Calculated properties

Cs4TeHI (I4mm), (100) surface, 14.1 Å film
functional: HSEsol
calculated smallest direct gap: 1.797 eV

NaBa3NpO6 (R-3c)
functional: r2SCAN+U
electrons per atom (filled shells, O 2p): 5.0
band centre from the valence band top (filled shells, O 2p): -2.91 eV

rhombohedral Li2TaNbO6 (R3, no. 146), Li-on-Nb antisite defect (Li_{Nb})
functional: r2SCAN with HSE06 band edges
transition level above valence band (+1/0): 1.69 eV
transition level below conduction band (+1/0): 3.41 eV
transition level above valence band (0/-4): 1.97 eV
transition level below conduction band (0/-4): 3.13 eV

FeB-type EuCu
functional: DFT (r2SCAN)
field gradient Vzz (Eu): 7.18 ×10²¹ V/m²
field gradient's asymmetry (Eu): 0.96
quadrupole coupling size (Eu): 157 MHz
highest NQR line (Eu): 41.7 MHz
field gradient Vzz (Cu): -3.60 ×10²¹ V/m²
field gradient's asymmetry (Cu): 0.97

orthorhombic Ru4Al3Ge (Pmmm, no. 47)
functional: PET-OMat-S (machine-learned potential)
remark: without LO-TO splitting
highest zone-center phonon frequency: 338 cm⁻¹

Ag5AuZn6 (Immm)
functional: DFT (r2SCAN)
electrons per atom (filled shells, Ag 4d): 9.9
band centre from the Fermi level (filled shells, Ag 4d): -5.43 eV
electrons per atom (filled shells, Au 5d): 9.8
band centre from the Fermi level (filled shells, Au 5d): -5.23 eV
electrons per atom (filled shells, Zn 3d): 10
band centre from the Fermi level (filled shells, Zn 3d): -7.88 eV

Ag2ScSn3Se6 (C2/m)
functional: DFT (r2SCAN)
mean Bader basin volume (Ag): 20.0 Å³
mean Bader basin volume (Sc): 11.2 Å³
mean Bader basin volume (Sn): 22.4 Å³
mean Bader basin volume (Se): 28.8 Å³

orthorhombic Ti4NiC2 (Cmcm, no. 63)
functional: DFT (r2SCAN)
shear modulus: 116 GPa
Young's modulus: 290 GPa